DFT results

DFT-LDA predicts that SnHgSeTe (R3m) has a volume of the unit cell (hexagonal axes) of 310.8 Å³ and a number of formula units Z of 3.

rigid-ion Morse (force field) predicts that SnGe2SiO8 (Cmm2) has a volume of the unit cell (24 atoms) of 233.5 Å³.

rVV10 predicts that InTe (P-1) has a volume of the unit cell of 133.7 Å³ and a number of atoms in the cell of 4.

r2SCAN+rVV10 gives GeS4 (C2) a volume of the unit cell (Z = 4) of 500.0 Å³.

DFT (PBE) predicts that Pb3(AsO4)2 (C2) has a volume of the unit cell (Z = 2) of 432.9 Å³.

r2SCAN+rVV10 gives ZnGe4Se5 (R3m) a volume of the unit cell (hexagonal axes) of 697.5 Å³, a number of atoms in the cell of 30 and a volume per atom of 23.25 Å³.

r2SCAN meta-GGA gives Zn2Ru2O5 (Pmn2_1) a volume of the unit cell (Z = 8) of 810.7 Å³ and a volume per atom of 11.26 Å³.

r2SCAN meta-GGA gives LuNi4Ag (F-43m) a volume of the unit cell of 322.8 Å³ and a number of atoms in the cell of 24.

r2SCAN+rVV10 predicts that CaPbSO6 (P312) has a volume of the unit cell (Z = 1) of 110.3 Å³.

PET-MAD-S 1.6 (machine-learned potential) gives TiSi3C4 (P3m1) a volume of the unit cell of 88.29 Å³, a number of atoms in the cell of 8 and a volume per atom of 11.04 Å³.

DFT (PBEsol) gives VGeO4 (I41md) a volume of the unit cell (24 atoms) of 230.4 Å³ and a volume per atom of 9.599 Å³.

HSE06 hybrid DFT predicts that AgCuSn (I4mm) has a volume of the unit cell (Z = 2) of 108.3 Å³.

DFT (PBEsol) gives NbMo (Pm-3m) a volume of the unit cell of 32.61 Å³ and a number of atoms in the cell of 2.

HISS predicts that YNi4Cu (F-43m) has a volume of the unit cell (Z = 4) of 314.9 Å³.

r2SCAN meta-GGA predicts that CaGaSiN (P4/nmm) has a volume of the unit cell of 134.8 Å³ and a number of atoms in the cell of 8.

TM gives α-Ga2O3 (R-3c) a volume of the unit cell (hexagonal axes, 30 atoms) of 295.2 Å³.

LAK predicts that rutile GeO2 (P42/mnm) has a volume of the unit cell (6 atoms) of 57.55 Å³.

r2SCAN meta-GGA gives Mg2PbSnS4 (Pmm2) a volume of the unit cell (8 atoms) of 175.8 Å³.

r2SCAN meta-GGA gives TaNbCr3Co (P2/m) (remark: doubtful) a volume of the unit cell (Z = 2) of 162.5 Å³ and a volume per atom of 13.54 Å³.

DFT (PBEsol) predicts that Pd3Te2 (Cmcm) has a volume of the unit cell of 383.7 Å³ and a number of atoms in the cell of 20.

PET-OMat-S (machine-learned potential) gives SrSnS2 (R-3m) a volume of the unit cell (hexagonal axes) of 322.3 Å³, a number of atoms in the cell of 12 and a volume per atom of 26.85 Å³.

MACE-MPA-0 (machine-learned potential) predicts that Mg4ZnS2Se3 (Imm2) has a volume of the unit cell (20 atoms) of 498.2 Å³.

r2SCAN meta-GGA predicts that Ti4Mo2CN (P-3m1) has a volume of the unit cell of 106.1 Å³, a number of formula units Z of 1 and a volume per atom of 13.27 Å³.

r2SCAN meta-GGA predicts that In2Al3AsP4 (R3m) has a volume of the unit cell (hexagonal axes) of 690.2 Å³ and a number of formula units Z of 3.

HSE06 hybrid DFT predicts that LaIr2Ga2 (I4/mmm) has a volume of the unit cell (Z = 2) of 188.0 Å³.

DFT (PBEsol) gives Ti2Ag (I4/mmm) a volume of the unit cell (Z = 2) of 99.60 Å³.

DFT-LDA gives Ag2ZnSiS2Se2 (Fmm2) a volume of the unit cell (Z = 4) of 679.8 Å³.

r2SCAN meta-GGA gives LiNi2P2 (I4/mmm) a volume of the unit cell of 127.4 Å³ and a number of atoms in the cell of 10.

WC gives BaCa2PbS (P4/mmm) a volume of the unit cell (5 atoms) of 168.8 Å³.

r2SCAN meta-GGA gives MgNiP (P-62m) a volume of the unit cell of 120.2 Å³ and a number of formula units Z of 3.

r2SCAN meta-GGA predicts that AlPO4 (I4/m) has a volume of the unit cell (48 atoms) of 620.6 Å³ and a volume per atom of 12.93 Å³.

r2SCAN meta-GGA predicts that IrB (P4/nmm) has a volume of the unit cell of 42.72 Å³, a number of atoms in the cell of 4 and a volume per atom of 10.68 Å³.